Calculated properties

AlPt₆Pd₂ (P4₂/mnm)
functional: r2SCAN meta-GGA
principal component of the electric field gradient at the palladium site: -1.22 ×10²¹ V/m²
magnitude of CQ(Pd): 19.4 MHz
principal component of the electric field gradient at the aluminum site: -0.28 ×10²¹ V/m²
electric field gradient asymmetry η at the aluminum nucleus: 0.02

I4/mmm Mn₂Au(001)/F4̄3m CdTe(100) interface
functional: r2SCAN+rVV10 with HSE06 band edges
remark: this method failed a lab check: a barrier's change between two metals on one substrate
Schottky barrier to the conduction band: 0.348 eV
Schottky barrier to the valence band: 0.944 eV

GaAu₆Cu (I4/mmm)
functional: r2SCAN meta-GGA
Fermi-level DOS projected onto Cu 3d orbitals (per eV per Cu atom): 0.083
Fermi-level DOS projected onto Au 5d orbitals (per eV per Au atom): 0.080
Fermi-level DOS projected onto Ga 4s orbitals (per eV per Ga atom): 0.12
Fermi-level DOS projected onto Ga 4p orbitals (per eV per Ga atom): 0.37

C₆H₉NO₄S (P2₁/c)
functional: r2SCAN+D3(BJ)-ATM
calculated minimum direct band gap: 4.067 eV

In2Ga3Bi (C2/m)
functional: r2SCAN meta-GGA
ratio of absorption cross-section to particle volume for a small sphere suspended in water at wavelengths of 400 to 700 nm: 8.4 μm²/μm³
ratio of absorption cross-section to particle volume for a small sphere suspended in water at wavelengths of 700 to 1350 nm: 2.5 μm²/μm³

Ag5SbS4 (Cmc21), interstitial H, in the growth that favours it most
functional: r2SCAN with HSE06 band edges
formation energy (EF = Eg/2): 0.97 eV

Co₂PbCsBr₈ (R3̄)
functional: HSE06 hybrid DFT
magnitude of the largest Co magnetic moment within atomic spheres: 2.55 Bohr magnetons
magnitude of the largest Pb magnetic moment within atomic spheres: 0.13 Bohr magnetons

Ag3BiO3 (I41), interstitial Ag, in equilibrium with the phases into which the crystal would decompose
functional: r2SCAN with HSE06 band edges
remark: further charges may be stable
E_f(q = +1, EF = E_VBM): 0.10 eV
E_f(q = 0, EF = E_VBM): 2.44 eV